r²SCAN run on Al8Fe4Nb (I4/mmm) finished: modulus of elasticity in shear = 90 GPa, Young's modulus of elasticity = 221 GPa
r²SCAN run on As3Be4Na (P4/mmm) finished: ΔHf = -0.30 eV per atom
r2SCAN + spin-orbit coupling run on Au2MgO4Pt (P2/m), n-type carriers (remark: The undoped crystal's own electrons and holes change the coefficient by 10 μV/K or more up to 10¹⁹ per cm³ at 300 K, up to 10²⁰ at 600 K and up to 10²⁰ at 900 K, and the second set's often at heavier doping and lower temperature too. Those values, of which some even have their sign reversed, hang on the gap, and on giving electrons and holes the same relaxation time. r2SCAN usually makes a gap too narrow. HSE06 gives these bands a gap of 0.75 eV) finished: maximum S²σ/τ at 300 K = 9.1 ×10¹⁰ W/(m K² s), maximum S²σ/τ at 600 K = 29 ×10¹⁰ W/(m K² s), maximum S²σ/τ at 900 K = 48 ×10¹⁰ W/(m K² s)
r²SCAN run on CaCoZn3 (Cmcm) (remark: metallic, and in good metals electrons carry most of the heat) finished: Pugh's ductility index (B/G) = 2.56, longitudinal elastic wave velocity (vl) = 4.27 km s⁻¹, transverse elastic wave velocity vt = 2.16 km s⁻¹, mean sound speed = 2.43 km s⁻¹, Debye characteristic temperature = 281 K, amorphous limit of the lattice thermal conductivity = 0.72 W/m-K
r²SCAN run on Ge2Ti8V (C2/m) finished: absolute value of eQV_zz/h at the germanium nucleus = 21.2 MHz, highest ν_NQR(Ge) = 3.51 MHz
r2SCAN+rVV10 run on C22H28Br2N4O2PdS2 (P-1) finished: occupation n_2p per N atom = 3.6, band center ε_2p − E_VBM of occupied N states = -6.09 eV, occupation n_1s per H atom = 0.7, band center ε_1s − E_VBM of occupied H states = -5.55 eV, occupation n_4d per Pd atom = 9.0, band center ε_4d − E_VBM of occupied Pd states = -1.66 eV
HSE run on CrH6Na3 (C2/m), (001) biaxial strain, ε∥ = -1.5%, ε⊥ = 0 finished: mean NN distance = 1.877 angstrom, shortest center-to-vertex distance in the Na coordination polyhedron = 2.164 angstrom, longest Na–X distance (X = first-shell neighbor) = 2.425 angstrom
HSE run on B20 OsSi, (100) slab, Os-terminated, with Si beneath, from the bulk band edges finished: surface electron affinity = 3.80 eV
SevenNet-0 (machine-learned potential) run on Pd14ScZn (P4/mmm), neutral Pd vacancy (site 2 of 5), 32-atom supercell, elemental reference states finished: energy of formation = 0.87 eV
r2SCAN with HSE06 band edges run on CN4Si2 (Aea2), Fe at an interstitial site finished: no. of unpaired electrons for defect charge +2 = 4, no. of unpaired electrons for defect charge +1 = 3, no. of unpaired electrons for defect charge 0 = 2, no. of unpaired electrons for defect charge -1 = 3, no. of unpaired electrons for defect charge -2 = 2, no. of unpaired electrons for defect charge -3 = 1
r²SCAN run on As4MgSn2Zn (C2) finished: a-axis length = 8.436 angstrom, unit-cell edge length b = 11.88 angstrom, lattice parameter c = 5.966 angstrom, crystal density = 4.920 g/cm3, mean NN distance = 2.532 angstrom
GGA-PBEsol run on CaSnZn (F-43m) (remark: without LO-TO splitting) finished: maximum zone-center phonon frequency (no LO-TO splitting) = 207 cm⁻¹